First-principles data

BaCdCu (P-6m2, hexagonal)
functional: DFT-HSE06
unit cell volume: 91.90 Å³
number of atoms in the cell: 3

CaMnO3 (Pnma)
functional: r²SCAN+U
unit cell volume: 206.0 Å³
number of formula units Z: 4
volume per atom: 10.30 Å³

Gd2Pd2In (P4/mbm, tetragonal)
functional: DFT-r2SCAN
unit cell volume: 224.5 Å³
number of formula units Z: 2

CdMgF4 (Cmmm, orthorhombic)
functional: DFT-PBEsol
unit cell volume (12 atoms): 157.0 Å³

Cu2Be7SnTe10 (P-421m, tetragonal)
functional: DFT-r2SCAN
unit cell volume (40 atoms): 977.2 Å³

Na8Se3S (Pm-3m, cubic)
functional: DFT-r2SCAN
unit cell volume: 300.6 Å³
number of atoms in the cell: 12

1T-NbSe2 (P-3m1, trigonal)
functional: GFN1-xTB (tight binding)
unit cell volume: 51.95 Å³
number of formula units Z: 1

ZrHf2NbN4 (Cmmm, orthorhombic)
functional: DFT-PBE
unit cell volume: 183.5 Å³
number of atoms in the cell: 16
volume per atom: 11.47 Å³

InSb3STe5 (Cm, monoclinic)
functional: rVV10
unit cell volume (Z = 2): 648.3 Å³

CsI (Fm-3m, cubic)
functional: PET-OMat-S (machine-learned potential)
unit cell volume (Z = 4): 485.8 Å³
volume per atom: 60.73 Å³

Mg3ZnO4 (Pm-3m, cubic)
functional: rigid-ion Morse (force field)
unit cell volume: 75.28 Å³
number of formula units Z: 1

Pb3In2O6 (I4/mmm, tetragonal)
functional: SevenNet-l3i5 (machine-learned potential)
unit cell volume: 366.3 Å³
number of atoms in the cell: 22